Calculated properties

| Formula | Symmetry | Functional | Result |
|---|---|---|---|
| Ta2W2C3N | Fmm2 | MACE-MPA-0 (machine-learned potential) | unit-cell volume 343.7 Å³; number of atoms in the cell 32 |
| TaNbNi6 | Cmmm | MACE-MPA-0 (machine-learned potential) | unit-cell volume 200.4 Å³; number of formula units Z 2 |
| NiPt2Cu5 | Pmmm | GGA-PBEsol | unit-cell volume 98.59 Å³; number of formula units Z 1; volume per atom 12.32 Å³ |
| TlAlS2 | C2/c | r²SCAN+rVV10 | unit-cell volume 1568 Å³; number of formula units Z 16; volume per atom 24.50 Å³ |
| Rb3Co(NO3)Cl4 | Pnma | r²SCAN+U | unit-cell volume 1186 Å³; number of atoms in the cell 48; volume per atom 24.71 Å³ |
| AcPt2B | P6222 | r²SCAN | unit-cell volume (12 atoms) 227.3 Å³; volume per atom 18.94 Å³ |
| In3GaAlAs2Sb3 | Cm | GGA-PBEsol | unit-cell volume 589.7 Å³; number of formula units Z 2 |
| Ti2Ir5Pt | Pbam | r²SCAN | unit-cell volume (16 atoms) 229.9 Å³ |
| In4Al2B2Sb7As | Imm2 | GGA-PBEsol | unit-cell volume (Z = 2) 894.4 Å³; volume per atom 27.95 Å³ |
| TaNbP2 | Fmm2 | GGA-PBE | unit-cell volume (64 atoms) 1023 Å³; volume per atom 15.98 Å³ |
| MgTiGeO5 | Amm2 | GGA-PBEsol | unit-cell volume 353.6 Å³; number of formula units Z 4; volume per atom 11.05 Å³ |
| YCu3Sb3 | P63/mmc | r²SCAN+rVV10 | unit-cell volume 306.6 Å³; number of formula units Z 2 |
| SrAg2AlGe | Imm2 | GGA-PBEsol | unit-cell volume (Z = 2) 210.7 Å³; volume per atom 21.07 Å³ |
| Eu2NiCuAl4 | Pm | GGA-PBEsol | unit-cell volume 151.4 Å³; number of formula units Z 1; volume per atom 18.92 Å³ |
| CoTeS | Pca21 | r²SCAN | unit-cell volume 213.5 Å³; number of atoms in the cell 12; volume per atom 17.79 Å³ |
| Mn2GaGe | I4mm | r²SCAN+rVV10 | unit-cell volume 124.5 Å³; number of atoms in the cell 8 |